DFT results

HSE predicts that monoclinic K2MgZrS4 (P2/m, #10) has a volume of the unit cell of 184.6 Å³ and a number of formula units Z of 1.

r²SCAN gives TlCrSe2 (P63/mmc) a volume of the unit cell of 188.0 Å³ and a number of formula units Z of 2.

LDA gives orthorhombic CrSb2 (chromium diantimonide) (Pnnm, #58) (remark: not the ground state) a volume of the unit cell of 127.3 Å³ and a number of formula units Z of 2.

GGA-PBEsol predicts that orthorhombic La2CuAuIn6 (Amm2, #38) has a volume of the unit cell of 480.6 Å³, a number of atoms in the cell of 20 and a volume per atom of 24.03 Å³.

r²SCAN gives tetragonal YZr2Pt2Rh (I4mm, #107) a volume of the unit cell (Z = 4) of 466.2 Å³ and a volume per atom of 19.43 Å³.

GGA-PBE gives B2 TiAu (Pm-3m) a volume of the unit cell (Z = 1) of 35.16 Å³ and a volume per atom of 17.58 Å³.

r2SCAN+SOC gives hexagonal Sc3Zr3VBi2 (P-62m, #189) a volume of the unit cell (9 atoms) of 205.1 Å³.

GGA-PBE predicts that tetragonal CaS2 (calcium disulfide) (I4/mmm, #139) has a volume of the unit cell of 159.4 Å³, a number of atoms in the cell of 6 and a volume per atom of 26.56 Å³.

GGA-PBEsol gives wurtzite ZnO (P63mc) a volume of the unit cell of 47.11 Å³, a number of formula units Z of 2 and a volume per atom of 11.78 Å³.

r²SCAN gives Ta2O3(TeO3)2 (P21/c) a volume of the unit cell of 776.9 Å³ and a number of formula units Z of 4.

r2SCANh gives RbLiHfF6 (P312) a volume of the unit cell of 150.9 Å³ and a number of atoms in the cell of 9.

GGA-PBEsol gives tetragonal BeOsGe (I4mm, #107) a volume of the unit cell of 72.12 Å³, a number of atoms in the cell of 6 and a volume per atom of 12.02 Å³.

r²SCAN gives monoclinic Na2HgSnS3Te (Cm, #8) a volume of the unit cell (16 atoms) of 446.7 Å³ and a volume per atom of 27.92 Å³.

r²SCAN predicts that Tl2HfTe3 (P21/m) has a volume of the unit cell (Z = 2) of 410.2 Å³.

PET-MAD-S 1.6 (machine-learned potential) predicts that triclinic MgPbSeS (P1, #1) has a volume of the unit cell (Z = 2) of 213.1 Å³.

HSE gives Mg2SnS3O (Cm) a volume of the unit cell of 299.6 Å³ and a number of atoms in the cell of 14.

GGA-PBEsol gives Mo3In (Pm-3n) a volume of the unit cell of 129.7 Å³ and a number of formula units Z of 2.

GGA-PBEsol gives tetragonal ScCuCo2C (P4/mmm, #123) a volume of the unit cell (Z = 1) of 55.88 Å³.

r2SCAN+rVV10 predicts that monoclinic Na3LaBr6 (C2, #5) has a volume of the unit cell of 629.2 Å³ and a number of formula units Z of 2.

PET-OMat-S (machine-learned potential) predicts that tetragonal VCo3Al2 (P4/mmm, #123) has a volume of the unit cell of 70.90 Å³, a number of atoms in the cell of 6 and a volume per atom of 11.82 Å³.

PET-OMat-S (machine-learned potential) gives monoclinic Sc2InN3 (C2/m, #12) a volume of the unit cell of 288.6 Å³ and a number of formula units Z of 4.

GGA-PBEsol gives trigonal W2Mo2CrN5 (P3m1, #156) a volume of the unit cell (Z = 2) of 192.5 Å³.

PET-OMat-S (machine-learned potential) predicts that Co2MoVP4 (P-6m2) has a volume of the unit cell (8 atoms) of 103.8 Å³.

GGA-PBE predicts that monoclinic ordered Sn0.125Si0.875C (Pm, #6) has a volume of the unit cell of 178.6 Å³, a number of atoms in the cell of 16 and a volume per atom of 11.16 Å³.

r²SCAN predicts that cubic Ta2WIr (Fm-3m, #225) has a volume of the unit cell of 262.2 Å³ and a number of formula units Z of 4.

HSEsol predicts that Mn3Al2Si3O12 (Ia-3d) has a volume of the unit cell of 1533 Å³ and a number of formula units Z of 8.

LDA predicts that orthorhombic Mg2CdZnO4 (Amm2, #38) has a volume of the unit cell of 199.5 Å³ and a number of formula units Z of 2.

GGA-PBEsol gives hexagonal Ta4V3 (P6/mmm, #191) a volume of the unit cell of 110.8 Å³ and a number of atoms in the cell of 7.

r2SCAN+rVV10 predicts that tetragonal CdBeSe2 (I-42d, #122) has a volume of the unit cell of 350.2 Å³ and a number of formula units Z of 4.

LDA predicts that Y2S2Te (Immm) has a volume of the unit cell (Z = 2) of 280.8 Å³.

MACE-MPA-0 (machine-learned potential) predicts that rhombohedral Ti3MoCu3 (R3m, #160) has a volume of the unit cell (hexagonal axes, Z = 3) of 311.5 Å³.

MACE-MPA-0 (machine-learned potential) predicts that Hf2GeSiO8 (Cmm2) has a volume of the unit cell of 254.5 Å³, a number of formula units Z of 2 and a volume per atom of 10.60 Å³.